First-principles data

Task: estimate the PBE+D3 result for alpha-boron suboxide (-3% (0001) biaxial strain).
Answer: effective mass of electrons 0.34 mₑ

Q: What does r2SCAN give for rhombohedral PbSnSSe (space group R3m, rhombohedral) (remark: doubtful: it includes the strain energy of another functional's geometry)?
A: The formation energy per atom is -0.55 eV per atom.

Task: estimate the PBE result for LiC (space group Immm).
Answer: calculated band gap E$_{g}$ 3.30 eV

Task: estimate the r2SCAN result for trigonal La$_{2}$I (space group P$\bar{3}$m1, trigonal).
Answer: crystal density 5.90 g/cm^3, energy relative to competing phases 79 meV/atom, E$_{coh}$ per atom 3.80 eV per atom and D(E$_{F}$) 0.96 per eV per atom

Q: What does PBEsol give for tetragonal Ti$_{3}$Ta$_{2}$N$_{6}$ (space group I$\bar{4}$m2, tetragonal)?
A: The average volume per atom is 9.8 Å³ per atom.

Q: What does r2SCAN give for orthorhombic Fr$_{5}$Cu$_{4}$O$_{9}$ (space group Immm, orthorhombic)?
A: The calculated E$_{g}$^dir is 1.13 eV.

Q: What does PBEsol give for rhombohedral ZnSiN$_{2}$ (zinc silicon nitride) (space group R3m, rhombohedral) (-3% (0001) biaxial strain)?
A: The K$_{0}$ is 220 GPa.

As measured, Ag2Se (P212121) has a formation enthalpy of -9 kcal/mol (298 K).
Task: estimate the r2SCAN result for rhombohedral Ag$_{2}$Se (silver selenide) (space group R$\bar{3}$, rhombohedral).
Answer: formation energy per atom -0.12 eV per atom

Q: What does PBE give for Ga$_\text{Zn}$ (site 1 of 3) in trigonal Mg$_{2}$CdZn$_{3}$O$_{6}$ (space group P3m1, trigonal) (16.7% Ga substitution)?
A: The calculated highest occupied to lowest unoccupied eigenvalue gap is 0.000 eV.

Measurements on unstrained Zn (hcp, P63/mmc) find an electron–phonon coupling constant of 0.38.
Task: estimate the PBEsol result for hcp Zn (space group P63/mmc) (+3% biaxial strain in the (11-20) plane).
Answer: electron-phonon coupling parameter 0.748 and electronic mean free path ℓ at room temperature 9.936 nm

Q: What does r2SCAN+U give for triclinic KFeSi$_{2}$O$_{6}$ (space group P1, triclinic)?
A: The max. atomic moment is 3.76 μ_B, the net magnetization is 0.00 T and the E(lowest non-FM order) − E(FM) is -102 meV per magnetic atom.

Task: estimate the r2SCAN+rVV10 with independent particles and HSE06's gap, at 589 nm result for monoclinic RbBrCl$_{4}$ (space group C2/m, monoclinic).
Answer: birefringence at 589 nm (if below the direct band gap) 0.776 and real part of the refractive index at 589 nm (provided the direct gap exceeds the photon energy) 2.02